formula  symmetry  system  expt.  method  remark  result
monoclinic ordered Hf0.5Ti0.5Te2  P2/m, monoclinic  at 1.5 gigapascals  -  optB88-vdW  -  density of states within about 0.2 eV of the Fermi level 0.379 states/eV per atom
tetragonal bismuth oxytelluride  I4/mmm, tetragonal  -  -  r2SCAN+SOC  -  density of states within about 0.2 eV of the Fermi level 0.047 states/eV per atom
tetragonal CaGe2Ir2  I4/mmm, tetragonal  -  -  optB88-vdW  -  density of states within about 0.2 eV of the Fermi level 0.682 states/eV per atom
rhombohedral IrRh2NiAl4  R-3m, rhombohedral  -  -  r2SCAN+rVV10  -  density of states within about 0.2 eV of the Fermi level 0.620 states/eV per atom
LaPd2GeSb  P4/nmm  (110) surface, 8.9 Å film  -  LDA  -  density of states within about 0.2 eV of the Fermi level 0.621 states/eV per atom
rhombohedral Pt2NiAl3  R3m, rhombohedral  -  -  HSE06  -  density of states within about 0.2 eV of the Fermi level 0.350 states/eV per atom
monoclinic AgPbBi  C2/m, monoclinic  -  -  r2SCAN+SOC  doubtful: the cells may differ in a second way, such as a distortion that only some of them made, so their differences needn't come from the stated change  density of states within about 0.2 eV of the Fermi level 0.238 states/eV per atom
orthorhombic TaIr(100) surface  Pmma, orthorhombic  6.9 Å thick film  -  mBEEF  -  density of states within about 0.2 eV of the Fermi level 1.121 states/eV per atom
tetragonal WMo4Si3(101) surface  I4/mcm, tetragonal  10.9 Å thick film  -  MVS  -  density of states within about 0.2 eV of the Fermi level 0.677 states/eV per atom
tetragonal Ta4FeIr3  I4/mmm, tetragonal  fixed Hf4FeIr3 cell  -  HSE06  -  density of states within about 0.2 eV of the Fermi level 0.670 states/eV per atom; spin polarisation near the Fermi level -4.10 %; largest spin moment on one atom 2.741 μB
rhombohedral BaCrF6  R-3m, rhombohedral  at 12 gigapascals  -  r²SCAN  doubtful: the run may have ended in a false, metastable or unconverged electronic or spin state  density of states within about 0.2 eV of the Fermi level 0.605 states/eV per atom
cubic Ti3Sb  -  -  -  revTPSS  -  density of states within about 0.2 eV of the Fermi level 1.664 states/eV per atom
hexagonal Mg2PtSn  P6_3/mmc, hexagonal  -  -  r2SCAN-L  -  density of states within about 0.2 eV of the Fermi level 0.210 states/eV per atom
trigonal WZrS2Se2  P3m1, trigonal  -  -  rVV10  -  density of states within about 0.2 eV of the Fermi level 0.313 states/eV per atom; shear modulus (Hill average) 20.51 GPa; Young's modulus (Hill average) 53.74 GPa; elastic constant C11 137.8 GPa; elastic constant C12 59.77 GPa; elastic constant C13 11.64 GPa
hexagonal HfMnGaC  P-6m2, hexagonal  FM  -  LDA  -  density of states within about 0.2 eV of the Fermi level 0.631 states/eV per atom; spin polarisation near the Fermi level -26.72 %; largest spin moment on one atom 0.963 μB
tetragonal ZrHf4Co  P4/mmm, tetragonal  +1.2% strain applied along the [001] axis  -  r²SCAN  -  density of states within about 0.2 eV of the Fermi level 1.043 states/eV per atom; energy relative to the unstrained cell 0.609 meV/atom; uniaxial stress, positive in tension 0.764 GPa
WCr  Pm-3m  -  -  GGA-PBEsol  -  density of states within about 0.2 eV of the Fermi level 0.556 states/eV per atom; mean Fermi velocity 4.741 10⁵ m/s
L12 MnPt3  Pm-3m  -1.6% biaxial strain in the (110) plane  unstrained MnPt3 (Pm-3m): ordered moment 3.72 μB (for Mn, Mn site, incompletely ordered alloy, polarized neutron diffraction)  WC  -  density of states within about 0.2 eV of the Fermi level 0.809 states/eV per atom; mean Fermi velocity 4.060 10⁵ m/s; spin polarisation near the Fermi level 27.03 %; largest spin moment on one atom 3.738 μB
cubic La7Zn  Fm-3m, cubic  -  -  HSE06  doubtful  density of states within about 0.2 eV of the Fermi level 0.970 states/eV per atom
tetragonal Ti2PdCu2(110) surface  P4/nmm, tetragonal  4.5 Å thick film  -  GGA-PBEsol  -  density of states within about 0.2 eV of the Fermi level 0.828 states/eV per atom
orthorhombic LaAuZn2  Cmcm, orthorhombic  -  -  r2SCAN+D3(BJ)-ATM  -  density of states within about 0.2 eV of the Fermi level 0.590 states/eV per atom
hexagonal CaPtP  P6_3/mmc, hexagonal  -  -  GGA-PBEsol  -  density of states within about 0.2 eV of the Fermi level 0.490 states/eV per atom; shear modulus (Hill average) 39.14 GPa; Young's modulus (Hill average) 104.0 GPa; elastic constant C11 212.9 GPa; elastic constant C12 140.9 GPa; elastic constant C13 49.22 GPa
trigonal Ir3Si2  P-3m1, trigonal  -2% biaxial strain parallel to (0001)  -  HSE06  -  density of states within about 0.2 eV of the Fermi level 0.170 states/eV per atom
cubic Hf3Au  Pm-3n, cubic  -  -  GGA-PBEsol  -  density of states within about 0.2 eV of the Fermi level 0.937 states/eV per atom